According to r2SCAN meta-GGA, Mn3C [Pnma] has a cell volume (16 atoms) of 171.7 Å³.
According to OFR2, orthorhombic TiGe [Cmcm, orthorhombic] has a cell volume (8 atoms) of 140.9 Å³.
At the r²SCAN+rVV10 level, Cu2SnCl6 [R3] shows a cell volume (hexagonal axes, Z = 3) of 612.4 Å³.
At the PET-OMAD-S+D3(BJ) (machine-learned potential) level, monoclinic BeCdHgSe3 [Cm, monoclinic] shows a cell volume (12 atoms) of 277.3 Å³ and a volume per atom of 23.11 Å³.
At the r2SCAN meta-GGA level, Li3TaO4 [I4/mmm] shows a cell volume (16 atoms) of 142.4 Å³.
At the r²SCAN+U level, tetragonal Mn2WO5 [I41/amd, tetragonal] shows a cell volume of 461.1 Å³, a number of atoms in the cell of 32 and a volume per atom of 14.41 Å³.
According to r2SCAN meta-GGA, Cu3GaTe4 [Pmn21] has a cell volume (16 atoms) of 416.3 Å³ and a volume per atom of 26.02 Å³.
According to SevenNet-l3i5 (machine-learned potential), Fe2GeO4 [Fd-3m] has a cell volume (Z = 8) of 621.1 Å³.
At the PET-OMAD-S (machine-learned potential) level, rutile ZnF2 [P42/mnm] shows a cell volume (6 atoms) of 69.76 Å³.
According to PET-OMat-S (machine-learned potential), hexagonal NbMoN2 [P63/mmc, hexagonal] has a cell volume (Z = 2) of 84.53 Å³.
At the r2SCAN meta-GGA level, orthorhombic Cu2Hg4S5 [Amm2, orthorhombic] shows a cell volume (Z = 4) of 1022 Å³.
According to r2SCAN meta-GGA, cubic Ni2BeGe [Fm-3m, cubic] has a cell volume of 167.8 Å³ and a number of formula units Z of 4.
According to DFT-LDA, rhombohedral TiZr4 [R-3m, rhombohedral] has a cell volume (hexagonal axes) of 301.9 Å³ and a number of atoms in the cell of 15.
According to r²SCAN+rVV10, trigonal Ca20PbHgSn6As6Se18 [P-3m1, trigonal] has a cell volume (Z = 1) of 1357 Å³ and a volume per atom of 26.10 Å³.
According to DFT (PBE), YAl2InN4 [Cmmm] has a cell volume of 185.3 Å³, a number of formula units Z of 2 and a volume per atom of 11.58 Å³.
At the DFT (PBE) level, monoclinic Mg2YLu3 [C2, monoclinic] shows a cell volume of 337.5 Å³ and a number of formula units Z of 2.